Calculated properties

1. orthorhombic MoO2Br2 (molybdenum dioxydibromide) in Pmm2: r2SCAN+rVV10 shifted to the HSE06 gap zero-frequency electronic refractive index 2.64, ε_inf 6.98, optical birefringence (λ → ∞) 0.862, Δn at 589 nm 4.475, photon energy at which the direct absorption coefficient reaches 1 μm⁻¹ 1.54 eV
2. monoclinic calcium copper nitride (CaCuN) in C2/c: r2SCAN shifted to the HSE06 gap zero-frequency electronic refractive index 2.83, ε_inf 8.00, refractive index at 589 nm 3.39, optical birefringence (λ → ∞) 0.462, Δn at 589 nm 0.336, photon energy at which the direct absorption coefficient reaches 1 μm⁻¹ 1.51 eV
3. triclinic C13H12Cl2N4OS in P-1: r2SCAN+rVV10 shifted to the HSE06 gap zero-frequency electronic refractive index 1.81, ε_inf 3.28, refractive index at 589 nm 1.86, optical birefringence (λ → ∞) 0.357, Δn at 589 nm 0.410, Abbe number Vd 22
4. monoclinic cerium yttrium bromide (CeYBr6) in C2/m: r2SCAN+rVV10 shifted to the HSE06 gap zero-frequency electronic refractive index 1.74, ε_inf 3.03, refractive index at 589 nm 1.76, optical birefringence (λ → ∞) 0.045, Δn at 589 nm 0.048, Abbe number Vd 49
5. BaRh(SO4)2 in P-1: r2SCAN shifted to the HSE06 gap zero-frequency electronic refractive index 1.72, ε_inf 2.95, refractive index at 589 nm 1.74, optical birefringence (λ → ∞) 0.061, Δn at 589 nm 0.065, Abbe number Vd 43
6. monoclinic iron arsenide (FeAs4) in C2/m: r2SCAN shifted to the HSE06 gap zero-frequency electronic refractive index 4.25, ε_inf 18.0, refractive index at 589 nm 4.85, optical birefringence (λ → ∞) 0.177, Δn at 589 nm 0.476, photon energy at which the direct absorption coefficient reaches 1 μm⁻¹ 1.14 eV
7. orthorhombic strontium nickel palladium oxide (SrNiPdO4) in Imma: r2SCAN+U shifted to the HSE06 gap zero-frequency electronic refractive index 2.35, ε_inf 5.52, refractive index at 589 nm 2.54, optical birefringence (λ → ∞) 0.217, Δn at 589 nm 0.288, photon energy at which the direct absorption coefficient reaches 1 μm⁻¹ 2.40 eV
8. CsSrScBr6 in P-31c: r2SCAN+rVV10 shifted to the HSE06 gap zero-frequency electronic refractive index 1.70, ε_inf 2.89, refractive index at 589 nm 1.74, optical birefringence (λ → ∞) 0.010, Δn at 589 nm 0.011, Abbe number Vd 28
9. Cu10Te4S13 in Cm: r2SCAN shifted to the HSE06 gap zero-frequency electronic refractive index 3.23, ε_inf 10.4, refractive index at 589 nm 3.73, optical birefringence (λ → ∞) 0.124, Δn at 589 nm 0.523, photon energy at which the direct absorption coefficient reaches 1 μm⁻¹ 1.55 eV
10. Ca2GeO4 in Pnma: r2SCAN shifted to the HSE06 gap zero-frequency electronic refractive index 1.71, ε_inf 2.92, refractive index at 589 nm 1.73, optical birefringence (λ → ∞) 0.032, Δn at 589 nm 0.034, Abbe number Vd 50
11. orthorhombic GaSeCl in Pnnm: r2SCAN+rVV10 shifted to the HSE06 gap zero-frequency electronic refractive index 2.21, ε_inf 4.88, refractive index at 589 nm 2.30, optical birefringence (λ → ∞) 0.133, Δn at 589 nm 0.173, Abbe number Vd 17
12. rhombohedral KCa3SbO6 in R-3c: r2SCAN shifted to the HSE06 gap zero-frequency electronic refractive index 1.83, ε_inf 3.35, refractive index at 589 nm 1.86, optical birefringence (λ → ∞) 0.022, Δn at 589 nm 0.024, Abbe number Vd 42
13. triclinic ZnInAlTe2Se2 in P1: r2SCAN+rVV10 shifted to the HSE06 gap zero-frequency electronic refractive index 2.70, ε_inf 7.31, refractive index at 589 nm 3.06, optical birefringence (λ → ∞) 0.063, Δn at 589 nm 0.194, photon energy at which the direct absorption coefficient reaches 1 μm⁻¹ 2.25 eV
14. double perovskite Sr2YSbO6: r2SCAN shifted to the HSE06 gap zero-frequency electronic refractive index 1.87, ε_inf 3.49, refractive index at 589 nm 1.89, optical birefringence (λ → ∞) 0.010, Δn at 589 nm 0.010, Abbe number Vd 48
15. Li2MgHfS4 in I-4m2: r2SCAN shifted to the HSE06 gap zero-frequency electronic refractive index 2.51, ε_inf 6.29, refractive index at 589 nm 2.71, optical birefringence (λ → ∞) 0.012, Δn at 589 nm 0.023, photon energy at which the direct absorption coefficient reaches 1 μm⁻¹ 2.76 eV
16. monoclinic lithium thallium indium iodide (LiTlIn2I4) in P2/m: r2SCAN+rVV10 shifted to the HSE06 gap zero-frequency electronic refractive index 2.48, ε_inf 6.14, refractive index at 589 nm 2.78, optical birefringence (λ → ∞) 0.057, Δn at 589 nm 0.061, photon energy at which the direct absorption coefficient reaches 1 μm⁻¹ 2.00 eV
17. tetragonal CsBrCl in I4/mmm: r2SCAN+rVV10 shifted to the HSE06 gap zero-frequency electronic refractive index 1.93, ε_inf 3.71, refractive index at 589 nm 2.10, optical birefringence (λ → ∞) 0.878, Δn at 589 nm 1.243, photon energy at which the direct absorption coefficient reaches 1 μm⁻¹ 3.30 eV
18. tetragonal NaInGeTe4 in I-4: r2SCAN+rVV10 shifted to the HSE06 gap zero-frequency electronic refractive index 2.79, ε_inf 7.76, refractive index at 589 nm 3.33, optical birefringence (λ → ∞) 0.146, Δn at 589 nm 0.158, photon energy at which the direct absorption coefficient reaches 1 μm⁻¹ 2.23 eV
19. rhombohedral KCeSeS in R3m: r2SCAN+rVV10 shifted to the HSE06 gap zero-frequency electronic refractive index 2.03, ε_inf 4.12, refractive index at 589 nm 2.09, optical birefringence (λ → ∞) 0.092, Δn at 589 nm 0.111, Abbe number Vd 22
20. monoclinic lithium calcium tantalum oxide (Li3Ca2TaO6) in C2/m: r2SCAN shifted to the HSE06 gap zero-frequency electronic refractive index 1.85, ε_inf 3.41, refractive index at 589 nm 1.88, optical birefringence (λ → ∞) 0.061, Δn at 589 nm 0.064, Abbe number Vd 42
21. monoclinic KPr(CO3)2 in C2/c: r2SCAN shifted to the HSE06 gap zero-frequency electronic refractive index 1.63, ε_inf 2.67, refractive index at 589 nm 1.65, optical birefringence (λ → ∞) 0.126, Δn at 589 nm 0.132, Abbe number Vd 57
22. orthorhombic Ga2GeO4F2 in Pnma: r2SCAN shifted to the HSE06 gap zero-frequency electronic refractive index 1.71, ε_inf 2.93, refractive index at 589 nm 1.73, optical birefringence (λ → ∞) 0.027, Δn at 589 nm 0.027, Abbe number Vd 58
23. triclinic AlC3NS2Cl5 in P-1: r2SCAN+rVV10 shifted to the HSE06 gap zero-frequency electronic refractive index 2.08, ε_inf 4.33, refractive index at 589 nm 2.12, optical birefringence (λ → ∞) 0.600, Δn at 589 nm 1.207, photon energy at which the direct absorption coefficient reaches 1 μm⁻¹ 1.41 eV
24. orthorhombic barium strontium zinc telluride (BaSrZnTe3) in Pnma: r2SCAN+rVV10 shifted to the HSE06 gap zero-frequency electronic refractive index 2.58, ε_inf 6.63, refractive index at 589 nm 2.87, optical birefringence (λ → ∞) 0.018, Δn at 589 nm 0.028, photon energy at which the direct absorption coefficient reaches 1 μm⁻¹ 2.24 eV